Simulation summary

ScVO3 [Pnma], (001) surface, ending in 2 O over O by r²SCAN+U -> mean in-plane tensile surface stress 2.4 N/m
monoclinic BiAlTe3 [P21/m] by r²SCAN and r²SCAN+rVV10 -> highest polar LO phonon frequency 374 cm⁻¹
tetragonal CoMn3N4 [I-42m] by r²SCAN + spin-orbit coupling -> m_orb(Co) for M ∥ c 0.060 Bohr magnetons, mL(Co) with spins along the a direction 0.060 Bohr magnetons
trigonal Ti4MoCo [P-3m1], double counting: fixed, bands: r2scan, kelvin: 600 by r²SCAN+DMFT at 600 K with a fixed double counting, paramagnetic -> DMFT gap in the paramagnetic phase 0.0 eV, mass enhancement m*/m from DFT+DMFT 1.18, γ_DMFT per f.u. 15.9 mJ/(mol K²), DMFT long-time local moment along one axis in the paramagnetic state, maximum over sites 0.13 Bohr magnetons, maximum root-mean-square z component of the instantaneous local moment in DMFT 1.71 Bohr magnetons
CsRa2Ni2F9 [R3m] by r²SCAN+U -> mean Bader charge on cesium atoms 0.91 e, mean Bader charge on radium atoms 1.77 e, mean Bader charge on nickel atoms 1.47 e, mean Bader charge on fluorine atoms -0.82 e
rhombohedral AgCrTe2 [R-3m], (11-20) surface plane, 5.9 Å film by r²SCAN+rVV10 -> magnetization M 0.75 Bohr magnetons per atom
Cmcm CaTi2O4(001) on Pm-3m BaSnO3(100) by r²SCAN+rVV10 (remark: this method failed a lab check: work of separation) -> work of separation 2.68 J m⁻²
rhombohedral NiGe(BO3)2 [R-3] by r²SCAN+U+rVV10 (remark: the magnetic order is undecided) -> highest magnetic moment on any atom 1.74 Bohr magnetons, saturation magnetisation μ_0M_s 0.27 T, FM stabilisation energy against the most favourable competing order 0.0 meV per magnetic atom
Y2AuGa [P21/m] by DFT (r2SCAN) -> intraband plasma frequency 2.33 eV, rms band velocity at the Fermi level 3.57 ×10⁵ m/s, ρ0λ product 36.0 ×10⁻¹⁶ Ω m², smallest principal plasma frequency 1.27 eV, plasma frequency along the direction where it is highest 2.94 eV, product of resistivity and electron mean free path along the most favourable axis 24.3 ×10⁻¹⁶ Ω m²
monoclinic PdSiSb [P21/c] by DFT (r2SCAN) -> average volume per atom 19.6 Å³/atom
monoclinic In4P2AsSb [Cm] by hybrid DFT (HSE06) -> calculated energy gap between occupied and unoccupied states 0.000 eV
monoclinic Al4GeO8 [C2/m], point defect Si_Al, site 4i at 0.46 0 0.29, in the growth that favours it most by r²SCAN with HSE06 band edges (remark: further charges may be stable) -> charge-state +1 formation energy (EF at the VB maximum) -2.61 eV, charge-state -1 formation energy (EF at the VB maximum) 8.68 eV
triclinic La3Y13O24 [P1] by DFT (r2SCAN) (remark: signs depend on the cell's orientation) -> r32 (ionic) 0.21 pm/V, r13 (ionic) -0.20 pm/V, r21 (ionic) 0.11 pm/V, r62 (ionic) 0.10 pm/V, r31 (ionic) 0.14 pm/V, r11 (ionic) -0.06 pm/V
half-Heusler ScPdSb [F-43m], point defect Se_Sb, in the growth that favours it most by r²SCAN with HSE06 band edges (remark: further charges may be stable) -> charge-state +1 formation energy (EF at the VB maximum) 1.38 eV, charge-state 0 formation energy (EF at the VB maximum) 1.81 eV
ScTaFe2 [P4/mmm] by DFT (r2SCAN) -> imaginary part of the interband dielectric function at 0.5 eV 53, imaginary part of the interband dielectric function at 0.75 eV 39, imaginary part of the interband dielectric function at 1 eV 27, imaginary part of the interband dielectric function at 1.25 eV 24, imaginary part of the interband dielectric function at 1.5 eV 25, imaginary part of the interband dielectric function at 2 eV 24
triclinic Lu3TaO7 [P-1] by DFT (r2SCAN) -> electron Fröhlich coupling constant 4.82, stabilisation energy of the electron polaron 344 meV, Fröhlich polaron coupling constant for holes 4.19, polaron binding energy Ep (holes) 294 meV, mean polar LO phonon energy 66 meV
tetragonal SnGeSeTe [P4mm] by DFT (r2SCAN) -> calculated minimum vertical band gap 0.444 eV
orthorhombic InGa2AlSb4 [Amm2] by DFT (LDA) (remark: doubtful: it includes the strain energy of another functional's geometry) -> formation energy -0.11 eV per atom
hexagonal WMo3Te2Se6 [P-6m2] by r²SCAN+rVV10 shifted to the HSE06 gap -> calculated absorption onset relative to the band gap 0.50 eV, lowest photon energy with direct absorption coefficient α_dir ≥ 10 μm⁻¹ 1.73 eV, α_direct at λ = 589 nm 16 per μm, ideal PCE at 0.5 μm absorber thickness (direct transitions only) 18.6 %
monoclinic Cu2B2S3Se [Pc], +3% uniaxial strain along [100] by mBJ -> median of the optical transition energies 6.294 eV
Ag2AlF5, (010) slab, about 14 Å thick (on the ordered crystal's own axes), with H for the outermost F by DFT-PBEsol -> thickness t measured between outermost atomic centres 13.33 Å, substituent–host NN distance in the slab 1.750 Å
NiRu3Ga4 [Pmmm] by r²SCAN+rVV10 -> formation energy -0.40 eV per atom
trigonal BeMg3SeTe3 [P3m1] by DFT (r2SCAN) -> formation energy -0.95 eV per atom
monoclinic Sr2Mg3Se5 [P2/m] by DD-RSH-CAM with spin-orbit coupling -> calculated bandgap 3.82 eV
orthorhombic SbP5O14 [Pnma] by DFT (r2SCAN) -> Eg (r2SCAN, no SOC) 5.45 eV
Ca2Y3Se4I2 [P-3m1] by r²SCAN+rVV10 -> average volume per atom 27.7 Å³/atom
Si3As4O12 [R3c] by r²SCAN+rVV10 -> density ρ 3.09 g/cc, E_compound − E_competing phases 102 meV atom⁻¹, crystal binding energy relative to isolated atoms 5.21 eV per atom
monoclinic Ag8Ga3 [C2/m] by DFT (r2SCAN) -> average Bader volume of Ag 17.6 Å³, average Bader volume of Ga 14.9 Å³
pyrite-type MgTe2, gap: own, wavelength: 1550, thickness: 500 by r²SCAN with independent particles and HSEsol's gap, where absorption reaches 1 per μm (remark: 0.55 eV above the gap) -> photon energy at α = 1 × 10⁴ cm⁻¹ 2.34 eV
LaPd2Zn [R-3m] by DFT (r2SCAN) -> second-order elastic constant C11 138 GPa, second-order elastic constant C12 73.7 GPa, second-order elastic constant C13 64.4 GPa, second-order elastic constant C33 116 GPa, second-order elastic constant C44 26.1 GPa, second-order elastic constant C14 4.6 GPa
SmNaSe₂ [R3̄m], Fe atom occupying a Sm lattice site, growth conditions giving the lowest defect formation energy by r²SCAN+rVV10 with HSE06 band edges -> charge-state +2 formation energy (EF at the VB maximum) 0.74 eV, charge-state +1 formation energy (EF at the VB maximum) 0.73 eV, charge-state 0 formation energy (EF at the VB maximum) 0.97 eV, charge-state -1 formation energy (EF at the VB maximum) 2.34 eV, charge-state -2 formation energy (EF at the VB maximum) 4.96 eV
La2ScTe2S2 [I4/mmm], (100) surface, 7.2 Å film by DFT (r2SCAN) -> mean nearest-neighbour (NN) spacing 2.741 Å, film thickness measured between the outermost atomic centers 5.202 Å, minimum distance between any two atoms 2.407 Å